* zircon (ZrSiO<sub>4</sub>), complex of phosphorus replacing silicon and phosphorus replacing silicon: PBE0 binding energy (positive if they attract) (P_Si(+1) + P_Si(+1) → P_Si–P_Si(+2)) -0.24 eV, binding energy (positive if they attract) (P_Si(-1) + P_Si(+1) → P_Si–P_Si(0)) 0.25 eV, binding energy (positive if they attract) (P_Si(-1) + P_Si(-1) → P_Si–P_Si(-2)) -0.17 eV
* HfZrO<sub>4</sub> (Pc), complex of magnesium replacing hafnium and tungsten replacing hafnium, ordered mixed crystal: HSE (remark: the host may rearrange around Mg_Hf(0)) binding energy (positive if they attract) (between neutral defects) 5.28 eV
* B4 ZnO, complex of silver replacing zinc and sodium replacing zinc: r²SCAN (remark: a level of Na_Zn may be missing) binding energy (positive if they attract) (Ag_Zn(+1) + Na_Zn(-1) → Ag_Zn–Na_Zn(0)) 0.43 eV, binding energy (positive if they attract) (Ag_Zn(0) + Na_Zn(-1) → Ag_Zn–Na_Zn(-1)) 0.15 eV, binding energy (positive if they attract) (Ag_Zn(-1) + Na_Zn(-1) → Ag_Zn–Na_Zn(-2)) -0.47 eV
* wurtzite GaN (P6<sub>3</sub>mc), complex of beryllium replacing gallium and manganese replacing gallium: HSE binding energy (positive if they attract) (Fermi level at the valence band's top) 0.68 eV, binding energy (positive if they attract) (Fermi level at mid-gap) 0.10 eV, binding energy (positive if they attract) (Fermi level at the conduction band's bottom) -0.44 eV, binding energy (positive if they attract) (between neutral defects) 1.03 eV